HSE06 gives Ca4 Pb1 Po5 [I4/mmm, No. 139] a theoretical minimum direct band gap of 1.30 eV, a theoretical Eg^SOC of 0.25 eV and a theoretical direct gap Eg,dir with spin-orbit coupling included of 0.38 eV. r2SCAN+rVV10 predicts that Au1 Pu1 Rb1 Te3 [Cmcm, No. 63] has a largest local spin moment inside an integration sphere of 4.60 μB and an energy difference E_non-AM − EAM between the most stable non-altermagnetic and altermagnetic orders of -9.0 meV per magnetic atom. r2SCAN shifted to the HSE06 gap predicts that Ag2 Cs3 F9 Na1 [P-3m1, No. 164] has a long-wavelength index of refraction of 2.59, an electronic contribution to the dielectric constant of 6.72, a real part of the complex refractive index at 589 nm of 2.17, a double refraction at long wavelengths of 0.780, a 589 nm birefringence of 3.375 and a threshold energy for direct absorption of 1 per micrometer of 1.08 eV. r2SCAN+rVV10 predicts that Pt2 Sb3 V1 [Pm, No. 6] has an average volume per atom of 21.1 Å^3/atom. r2SCAN+rVV10 predicts that Ge1 Ni1 Se3 [C2/m, No. 12] has a modulus of the germanium nuclear quadrupole coupling e²Qq/h of 0.952 MHz and a Ge NQR frequency ν_NQR (highest line) of 0.158 MHz. r2SCAN gives Al1 Co1 Zn1 Zr1 [F-43m, No. 216] a plasma frequency ωp of 1.76 eV, an rms Fermi velocity ⟨v_F²⟩^(1/2) of 3.06 ×10⁵ m/s and a ρ0 × λ of 52.4 ×10⁻¹⁶ Ω m². r2SCAN predicts that Fr2ZnF5 [P4/mmm] (-1% uniaxial strain along [110]) (remark: doubtful: the average over energy may be far from the value at the Fermi level itself, and can even change the other way) has an electronic DOS in a window of about ±0.2 eV centered on the Fermi energy of 0.879 states/eV per atom. r2SCAN gives Ca2 Ge3 Ni4 Pt1 [P-4m2, No. 115] a ρλ product along the least favorable axis of 17.8 ×10⁻¹⁶ Ω m². HSE06 predicts that SrSnP2O8 [P-3] has a Debye characteristic temperature from elastic data of 383.1 K. HSE06 + spin-orbit coupling predicts that holes in As1 Na1 Sr1 [P-62m, No. 189] has a maximum S²σ/τ at room temperature of 4.8 ×10¹⁰ W/(m K² s), a maximum S²σ/τ at 600 K of 18 ×10¹⁰ W/(m K² s) and a maximum S²σ/τ at 900 K of 33 ×10¹⁰ W/(m K² s). r2SCAN+rVV10 gives a-Ta-Nb-Y-O (cation ratio Ta:Nb:Y = 60:30:10) (remark: a learned potential made the glass) an optical dielectric constant of 4.26 and an ε_static of 20.9. r2SCAN gives F6 Hg1 Si1 Tl2 [C2/m, No. 12] an electron DOS mass mde of 1.5 m_e, a conduction band effective density of states Nc at room temperature of 4.8e+19 per cm³, a spacing of the two lowest CBs of 0.62 eV, a valence-band hole effective mass of 0.97 m_e, a density-of-states mass md* for holes of 2.1 m_e and a valence-band effective DOS at room temperature of 7.6e+19 per cm³.